Simulation summary

formula  symmetry  system  functional  remark  result
Mg6GeO8  Fm-3m  Cl substitutional on O, 24e site at (0.23, 0, 0), most favorable growth conditions for the defect  r2SCAN with HSE06 band edges  further charges may be stable  defect formation energy at mid-gap 1.82 eV
KVO6HP  Pbca  -  r2SCAN  -  energy spacing of the two uppermost valence bands 0.00 eV
cubic GaAs(111)A/trigonal La2O3(0001), coincidence cell 2  -  -  r2SCAN+rVV10 with HSE06 band edges  -  valence band offset (GaAs relative to La2O3) 3.26 eV; conduction band offset (GaAs relative to La2O3) -0.707 eV
EuHfB2O6  R-3  -  r2SCAN  -  site-projected magnetic moment of Eu 6.79 μB
NiPtFe2N  P4/mmm  at 10 gigapascals  rVV10  -  density of states within about 0.2 eV of the Fermi energy 0.821 states/eV per atom; spin polarization near EF -61.12 %; largest single-site spin moment (m_max) 2.422 μB; MAE per atom (> 0 for easy axis) 0.292 meV per atom; uniaxial magnetocrystalline anisotropy constant Ku (positive for easy axis) 4.213 MJ/m³; orbital contribution to the magnetic moment of the most magnetic element 0.041 μB
Sn2Ag3Ge3P6  I-43m  -  r2SCAN  -  vibrational free energy at 50 K 36 meV per atom; vibrational free energy at 100 K 32 meV per atom; vibrational free energy at 200 K 13 meV per atom; vibrational free energy at 298 K -15 meV per atom; vibrational free energy at 600 K -145 meV per atom; vibrational free energy at 1000 K -376 meV per atom
thortveitite-type Ca2As2O7(010) surface  -  Ca-terminated, with 2 O beneath  r2SCAN  -  outward relaxation of surface Ca atoms relative to the slab center -0.22 Å
osarsite (OsAsS)  P2_1/c  -  r2SCAN shifted to the HSE06 gap  -  computed E_onset − Eg 0.25 eV; optical absorption edge at 10 μm⁻¹ (direct transitions only) 2.26 eV; linear absorption coefficient (direct transitions, 589 nm) 0.00 per μm; ideal solar cell efficiency for a 0.5 μm thick absorber with direct absorption only 16.7 %
RhCoYSi2  I-4m2  -  r2SCAN  -  C11 271 GPa; C12 122 GPa; C13 99.3 GPa; C33 260 GPa; C44 109 GPa; C66 128 GPa
Zn2Zr4O  C2/m  -  r2SCAN  -  C46 9.4 GPa
SrY2O4  Pnma  Sr on Y's site, site 4c at 0.08 0.25 0.39  HSE06  further charges may be stable  PL FWHM (300 K, electron capture, initial charge 0) 0.62 eV
IrMnSc  Imma  -  PBEsol  -  density of states within about 0.2 eV of the Fermi energy 0.685 states/eV per atom; largest single-site spin moment (m_max) 2.267 μB
BiScP2O8  P-3m1  -  r2SCAN  -  volume 13.0 Å³ per atom
Mg2GeSe4  I-42m  -  PBEsol+D3  doubtful: it relaxed to a cell whose proportions differ from the given one's by over 8%  ΔHf -0.80 eV/atom
SnCo3B  Pm-3m  -  r2SCAN  -  computed energy gap including spin-orbit interaction 0.00 eV
BiAg2Sc  P4/mmm  -  r2SCAN  -  Sc 3d electron count per atom (filled states) 1.9; occupied Sc 3d band center relative to the Fermi level -2.02 eV; Ag 4d electron count per atom (filled states) 9.8; occupied Ag 4d band center relative to the Fermi level -4.90 eV; Bi 6s electron count per atom (filled states) 1.7; occupied Bi 6s band center relative to the Fermi level -11.59 eV
TcRb2F6  P-3m1  -  r2SCAN  -  C11 55.1 GPa; C12 21.2 GPa; C13 18.8 GPa; C33 42.2 GPa; C44 15.0 GPa; C14 -2.8 GPa
ZnCd4S4Te  Imm2  -  PBEsol  -  ΔHf -0.57 eV/atom
Zn2GeSiAs4  I-4  -  r2SCAN  -  C11 116 GPa; C12 50.7 GPa; C13 53.2 GPa; C33 114 GPa; C44 60.0 GPa; C66 58.2 GPa
X2-Sc2SiO5  C2/c  -  r2SCAN  -  C44 75.4 GPa; C55 85.7 GPa; C66 62.3 GPa; C15 -16.6 GPa; C25 -2.1 GPa; C35 13.8 GPa
Nb3MoP6O24  R3  -  HSE06  -  maximum magnitude of the atomic-sphere moment μ(Mo) 1.74 μB
ZnIn2Te4  I-4  -  HSE06  -  high-frequency dielectric constant 8.27; refraction index 2.88; optical anisotropy Δn 0.024; sub-gap reflectivity R 0.234; clamped-ion polarisability 39.5 Å³ per formula unit
MnOSe  Pnma  at T = 600 K  r2SCAN+rVV10  -  intragrain lattice thermal conductivity along a for a grain size of 100 nm 11 W/m-K; b-axis lattice thermal conductivity of a single 100 nm grain 14 W/m-K; lattice thermal conductivity along the c axis within a single 100 nm grain 0.70 W/m-K
C6H10CuN8O6  P-1  -  r2SCAN+rVV10  -  dE_g/dP 9.7 meV/GPa; computed hydrostatic deformation potential of the gap (dE_g/dlnV) -0.17 eV; computed volume deformation potential of the minimum direct band gap -0.10 eV; incompressibility K 17.4 GPa